{"formula": "ScNiCu2 intermetallic", "sg": "No. 119", "xc": "r²SCAN", "formation energy relative to the convex hull [meV per atom]": 88, "cohesive energy (E_coh) [eV atom⁻¹]": 4.34, "N(EF) [per eV per atom]": 0.40, "γ_band [mJ/(mol K²)]": 3.80, "density [g/cm^3]": 7.22}
{"formula": "CFe2GeSc", "sg": "No. 63", "xc": "r²SCAN", "formation energy relative to the convex hull [meV per atom]": 59, "cohesive energy (E_coh) [eV atom⁻¹]": 5.28, "N(EF) [per eV per atom]": 0.32, "γ_band [mJ/(mol K²)]": 3.80, "density [g/cm^3]": 6.14}
{"formula": "BiNi2Te3 (bismuth nickel telluride)", "sg": "No. 166", "xc": "r²SCAN+rVV10", "formation energy relative to the convex hull [meV per atom]": 49, "cohesive energy (E_coh) [eV atom⁻¹]": 3.49, "N(EF) [per eV per atom]": 0.46, "γ_band [mJ/(mol K²)]": 6.48, "density [g/cm^3]": 8.21, "DFT+SOC formation energy [eV atom⁻¹]": -0.184}
{"formula": "La5IrS4 (lanthanum iridium sulfide)", "sg": "No. 87", "xc": "r²SCAN+rVV10", "formation energy relative to the convex hull [meV per atom]": 23, "cohesive energy (E_coh) [eV atom⁻¹]": 6.20, "N(EF) [per eV per atom]": 0.88, "γ_band [mJ/(mol K²)]": 20.7, "density [g/cm^3]": 6.52, "DFT+SOC formation energy [eV atom⁻¹]": -2.097}
{"formula": "NaCu4Sb2 (sodium copper antimonide)", "sg": "No. 166", "xc": "r²SCAN", "formation energy relative to the convex hull [meV per atom]": 10, "cohesive energy (E_coh) [eV atom⁻¹]": 3.23, "N(EF) [per eV per atom]": 0.24, "γ_band [mJ/(mol K²)]": 3.92, "density [g/cm^3]": 6.55, "DFT+SOC formation energy [eV atom⁻¹]": -0.123}
{"formula": "K2MnSb2Se6", "sg": "No. 12", "xc": "r²SCAN+rVV10", "formation energy relative to the convex hull [meV per atom]": 65, "cohesive energy (E_coh) [eV atom⁻¹]": 3.18, "N(EF) [per eV per atom]": 0.46, "γ_band [mJ/(mol K²)]": 12.0, "density [g/cm^3]": 4.48, "DFT+SOC formation energy [eV atom⁻¹]": -0.709}
{"formula": "Ca2Mg6In3 intermetallic", "sg": "No. 189", "xc": "r²SCAN", "formation energy relative to the convex hull [meV per atom]": 92, "cohesive energy (E_coh) [eV atom⁻¹]": 2.15, "N(EF) [per eV per atom]": 0.51, "γ_band [mJ/(mol K²)]": 13.2, "density [g/cm^3]": 3.20}
{"formula": "CrPd2Au6 intermetallic", "sg": "No. 12", "xc": "r²SCAN", "formation energy relative to the convex hull [meV per atom]": 0.0, "cohesive energy (E_coh) [eV atom⁻¹]": 3.69, "N(EF) [per eV per atom]": 0.37, "γ_band [mJ/(mol K²)]": 7.83, "density [g/cm^3]": 16.03, "DFT+SOC formation energy [eV atom⁻¹]": -0.118}
{"formula": "La21Co8Sn7C12 (lanthanum cobalt tin carbide)", "sg": "No. 225", "xc": "r²SCAN", "formation energy relative to the convex hull [meV per atom]": 0.0, "cohesive energy (E_coh) [eV atom⁻¹]": 5.40, "N(EF) [per eV per atom]": 0.51, "γ_band [mJ/(mol K²)]": 57.6, "density [g/cm^3]": 6.50, "DFT+SOC formation energy [eV atom⁻¹]": -0.518}
{"formula": "CaMg2Sn3 intermetallic", "sg": "No. 65", "xc": "r²SCAN", "formation energy relative to the convex hull [meV per atom]": 104, "cohesive energy (E_coh) [eV atom⁻¹]": 2.85, "N(EF) [per eV per atom]": 0.37, "γ_band [mJ/(mol K²)]": 5.28, "density [g/cm^3]": 4.99, "DFT+SOC formation energy [eV atom⁻¹]": -0.299}
{"formula": "ZrRh2Si2", "sg": "P21/m", "xc": "r²SCAN", "formation energy relative to the convex hull [meV per atom]": 52, "cohesive energy (E_coh) [eV atom⁻¹]": 6.18, "N(EF) [per eV per atom]": 0.33, "γ_band [mJ/(mol K²)]": 3.90, "density [g/cm^3]": 7.63}
{"formula": "Ca3Ni2Zn7", "sg": "R-3m", "xc": "r²SCAN", "formation energy relative to the convex hull [meV per atom]": 55, "cohesive energy (E_coh) [eV atom⁻¹]": 2.41, "N(EF) [per eV per atom]": 0.54, "γ_band [mJ/(mol K²)]": 15.2, "density [g/cm^3]": 5.51}
{"formula": "MgPdGa5 intermetallic", "sg": "No. 123", "xc": "r²SCAN", "formation energy relative to the convex hull [meV per atom]": 69, "cohesive energy (E_coh) [eV atom⁻¹]": 3.06, "N(EF) [per eV per atom]": 0.31, "γ_band [mJ/(mol K²)]": 5.18, "density [g/cm^3]": 6.48}
{"formula": "Sr2Pt2Sn", "sg": "Immm", "xc": "r²SCAN", "formation energy relative to the convex hull [meV per atom]": 31, "cohesive energy (E_coh) [eV atom⁻¹]": 4.57, "N(EF) [per eV per atom]": 0.53, "γ_band [mJ/(mol K²)]": 6.25, "density [g/cm^3]": 9.05, "DFT+SOC formation energy [eV atom⁻¹]": -0.891}
{"formula": "Dy2Mn12P7 (dysprosium manganese phosphide)", "sg": "No. 174", "xc": "r²SCAN", "formation energy relative to the convex hull [meV per atom]": 0.0, "N(EF) [per eV per atom]": 0.53, "γ_band [mJ/(mol K²)]": 26.2, "density [g/cm^3]": 6.75, "net magnetisation without the 4f contribution [μB per formula unit]": 0.00}
{"formula": "La5Pb3P (lanthanum lead phosphide)", "sg": "No. 193", "xc": "r²SCAN", "formation energy relative to the convex hull [meV per atom]": 0.0, "cohesive energy (E_coh) [eV atom⁻¹]": 4.57, "N(EF) [per eV per atom]": 0.16, "γ_band [mJ/(mol K²)]": 3.33, "density [g/cm^3]": 7.55, "DFT+SOC formation energy [eV atom⁻¹]": -1.092}